| formula | symmetry | system | method | result |
|---|---|---|---|---|
| Ba2 Cu1 O8 P2 | C2/m | - | r2SCAN meta-GGA | E above hull 0.0 meV per atom; cohesive energy Ec 5.56 eV per atom; ρ 4.21 g cm⁻³ |
| yttrium oxyorthogermanate (Y2GeO5) | P2_1/c | at 600 K | r2SCAN meta-GGA | frequency ω at which the normalized cumulative κL of 100 nm grains reaches 50% 68 cm^-1; frequency ω at which the normalized cumulative κL of 100 nm grains reaches 90% 217 cm^-1 |
| KPt3P (potassium platinum phosphide) | P4mm | - | DFT (PBEsol) | formation enthalpy -0.39 eV per atom |
| CaBi2Se4 | R-3m | electrons | HSE06 with spin–orbit coupling | absolute Seebeck coefficient S(T = 900 K) at doping level N = 1e+18 cm⁻³ -307 μV K⁻¹; absolute Seebeck coefficient S(T = 900 K) at doping level N = 1e+19 cm⁻³ -275 μV K⁻¹; absolute Seebeck coefficient S(T = 900 K) at doping level N = 1e+20 cm⁻³ -125 μV K⁻¹ |
| MnTe(0001) (P6_3/mmc) with a BiF3(101) (Pnma) overlayer | - | - | r²SCAN+rVV10 with HSE06 band edges | valence band offset ΔEv (positive if lower in the substrate) -4.46 eV |
| Ge1 In4 S4 | Pa-3 | - | r²SCANh | formation enthalpy -0.67 eV per atom |
| NiSb(10-10) (P6_3/mmc)/Au(111) (Fm-3m) interface | - | - | r²SCAN+rVV10 | interfacial work of separation 1.50 J/m²; shortest interfacial contact distance 2.66 angstrom; ΔΦ (film relative to the substrate) -0.504 eV |
| kappa-aluminum oxide | - | at 600 K | r2SCAN meta-GGA | percentage ratio of third-order to harmonic forces under classical thermal sampling 16; percent of heat-carrying phonon scattering due to four-phonon processes 16; off-diagonal contribution to lattice thermal conductivity in percent 35 |